We ran r2SCAN+rVV10 on SrAu2S2 (I4_1/amd) (at 300 kelvin) and found that its median free path (heat carriers) is 11 nm, its median speed (heat carriers) is 1.1 km/s and its median lifetime (heat carriers) is 12 ps.
When half-Heusler LiAlSi (at 300 kelvin) is calculated with DFT-r2SCAN, the median free path (heat carriers) is 36 nm, the median speed (heat carriers) is 4.6 km/s and the median lifetime (heat carriers) is 6.5 ps.
When rutile-type VF2 (at 300 kelvin) is calculated with r2SCAN+U, the median free path (heat carriers) is 22 nm, the median speed (heat carriers) is 2.9 km/s and the median lifetime (heat carriers) is 6.7 ps.
We ran r2SCAN+rVV10 on WTeSe (P-6m2) (at 600 kelvin) and found that its median free path (heat carriers) is 53 nm, its median speed (heat carriers) is 2.3 km/s and its median lifetime (heat carriers) is 20 ps.
We ran r2SCAN+rVV10 on 2H-MoSe2 (at 600 kelvin) and found that its median free path (heat carriers) is 56 nm, its median speed (heat carriers) is 2.9 km/s and its median lifetime (heat carriers) is 14 ps.
When CaGaIrO6 (P-31c) (at 300 kelvin) is calculated with DFT-r2SCAN, the median free path (heat carriers) is 26 nm, the median speed (heat carriers) is 2.6 km/s and the median lifetime (heat carriers) is 9.8 ps.
We ran r2SCAN+rVV10 on BaGdAgS3 (Cmcm) (at 600 K) and found that its median free path (heat carriers) is 8.7 nm, its median speed (heat carriers) is 1.9 km/s and its median lifetime (heat carriers) is 4.9 ps.
When PdVF6 (P-1) (at 300 kelvin) is calculated with r2SCAN+U, the median free path (heat carriers) is 26 nm, the median speed (heat carriers) is 2.9 km/s and the median lifetime (heat carriers) is 8.7 ps.
We ran DFT-r2SCAN on KZnP (P6_3/mmc) (at 600 kelvin) and found that its median free path (heat carriers) is 9.1 nm, its median speed (heat carriers) is 2.6 km/s and its median lifetime (heat carriers) is 3.8 ps.
When La4Al2O9 (P2_1/c) (at 300 kelvin) is calculated with DFT-r2SCAN, the median free path (heat carriers) is 33 nm, the median speed (heat carriers) is 2.8 km/s and the median lifetime (heat carriers) is 11 ps.
When TbBi2O4Br (P4/mmm) (at 600 kelvin) is calculated with DFT-r2SCAN, the median free path (heat carriers) is 18 nm, the median speed (heat carriers) is 2.1 km/s and the median lifetime (heat carriers) is 7.9 ps.
We ran DFT-r2SCAN on orthorhombic BaSi2 (at 600 kelvin) and found that its median free path (heat carriers) is 16 nm, its median speed (heat carriers) is 2.2 km/s and its median lifetime (heat carriers) is 7.2 ps.